Simulation summary

Formula, Symmetry, Functional, Result
K2PbHgO4, P2/m, r²SCAN, electron effective mass along the b axis 0.33 m0; m_e* along a 0.36 m0; electron effective mass perpendicular to the ab plane 0.44 m0
VCrO2Cl2, Pmm2, r²SCAN+U+rVV10, electron effective mass along the b axis 3.5 m0; m_e* along a 3.6 m0; effective mass of electrons along the crystallographic c axis 32 m0
VOF2, P2_1/c, r²SCAN+U, effective mass of electrons along the crystallographic c axis 0.87 m0; electron effective mass perpendicular to the bc plane 8.0 m0; electron effective mass along the b axis 8.8 m0
Eu2TmTaO6, C2/m, r²SCAN, electron effective mass along the b axis 0.45 m0; electron m* at 6° relative to the c axis 0.55 m0; effective mass of electrons at an angle of 6° to the normal of the (100) plane 1.1 m0
Mg2OS, Pmmn, r²SCAN, electron effective mass along the b axis 0.23 m0; effective mass of electrons along the crystallographic c axis 0.86 m0; m_e* along a 1.2 m0
C7H9ClN4O4S, P-1, r²SCAN+rVV10, electron effective mass m_e* at 7° to [011] 1.3 m0; effective mass of electrons at an angle of 6° to the normal of the (100) plane 3.1 m0; electron effective mass m_e* at 5° to [01−1] 6.8 m0
C10H14Cu2N4O8, P-1, r²SCAN+rVV10, [011]-direction electron mass 13 m0
AcBrF2, Cmcm, r²SCAN, electron effective mass along the b axis 0.33 m0; m_e* along a 0.43 m0; effective mass of electrons along the crystallographic c axis 0.50 m0
Cs2PdI2Br2, Pmm2, r²SCAN+rVV10, electron effective mass along the b axis 0.57 m0; effective mass of electrons along the crystallographic c axis 0.63 m0; m_e* along a 13 m0
AgMg5O6, C2/m, r²SCAN, electron effective mass along the b axis 2.5 m0; electron effective mass m_e* at 3° to [101] 5.0 m0
Li2Cs2GeCl6, C2/m, r²SCAN+rVV10, electron effective mass perpendicular to the ab plane 0.52 m0; electron effective mass along the b axis 0.56 m0; m_e* along a 1.3 m0
ThRaN2, P6_3/mmc, r²SCAN, conduction-band effective mass parallel to the ab plane 0.49 m0; effective mass of electrons along the crystallographic c axis 0.35 m0